First-principles data

Calculations on Ni2O3 (nickelic oxide) (Ia-3) with r2SCAN+U yield a net magnetic moment of 2.0 μB/formula unit.
With DFT-PBE, we obtain for Be1 Ir1 Mg1 (Pnma) a net moment of 0.00 μB/formula unit.
With r2SCAN+rVV10, we obtain for Co4 Ni1 Rh1 (P-6m2) (remark: another spin order may be lower) a total magnetic moment of 8.60 μB/formula unit.
With HSEsol, we obtain for Br4 I2 Te1 Tl2 (I4/m) a total magnetic moment of 0.00 μB per formula unit.
Calculations on Cr3 Ti2 W1 (P4/mmm) with DFT-PBEsol (remark: another spin order may be lower) yield a magnetic moment of 0.87 μB/formula unit.
With DFT (r2SCAN), we obtain for Hf2 Pd1 (I4/mmm) a net moment per formula unit of 0.00 μB.
Calculations on MnFe2Sn (Fm-3m) with PBEsol+SOC (remark: not the ground state) yield a net magnetic moment per f.u. of 3.05 Bohr magnetons.
Calculations on Ba5 F1 O12 V3 (P63/m) with DFT (r2SCAN) yield a total moment μ_tot of 0.00 μB per formula unit.